Calculated properties

crystal & space group & system & functional & remark & result \\
\hline
TaNbSn & P4/nmm & - & r2SCAN & - & cell volume per atom 19.4 Å³ per atom \\
Hf$_{2}$Zr$_{2}$O & P4/mmm & - & r2SCAN & - & ΔH$_{f}$ -1.17 eV per atom \\
tetragonal double perovskite Sr$_{2}$GaSbO$_{6}$ & - & electron carriers & r²SCAN+SOC & - & Seebeck coefficient S at T = 900 K and doping concentration 1e+18 cm⁻³ -482 uV/K; Seebeck coefficient S at T = 900 K and doping concentration 1e+19 cm⁻³ -287 uV/K; Seebeck coefficient S at T = 900 K and doping concentration 1e+20 cm⁻³ -117 uV/K \\
non-crystalline aluminum silicon tellurium oxide (Al$_{0.21}$Si$_{0.1}$Te$_{0.69}$O$_{1.895}$) & - & - & r²SCAN+rVV10 & a learned potential made the glass & optical dielectric constant 3.85; ε$_{s}$ 15.5 \\
Ba$_{2}$Ag$_{2}$AsP & P$\bar{6}$m2 & - & r²SCAN+SOC & The undoped crystal's own electrons and holes change the coefficient by 10 μV/K or more up to 10¹⁸ per cm³ at 600 K and up to 10¹⁹ at 900 K, and the second set's often at heavier doping and lower temperature too. Those values hang on the gap, and on giving electrons and holes the same relaxation time. r2SCAN usually makes a gap too narrow. HSE06 gives these bands a gap of 0.74 eV & thermopower S (undoped, T = 300 K) 332 uV/K; thermopower S (undoped, T = 600 K) 161 uV/K; thermopower S (undoped, T = 900 K) 108 uV/K \\
BaPdTe & I4$_{1}$md & - & r2SCAN & - & electron band mass 0.15 m₀ \\
Cs$_{3}$TlW$_{2}$S$_{8}$ & P$\bar{3}$m1 & - & r²SCAN+rVV10 & - & mean atoms-in-molecules (AIM) basin volume for Cs 39.4 Å3; mean atoms-in-molecules (AIM) basin volume for Tl 28.7 Å3; mean atoms-in-molecules (AIM) basin volume for W 15.3 Å3; mean atoms-in-molecules (AIM) basin volume for S 35.5 Å3 \\
Sr$_{2}$BiSbO$_{4}$BrCl & Pm & at 2 GPa & WC & - & computed minimum direct band gap 3.567 eV \\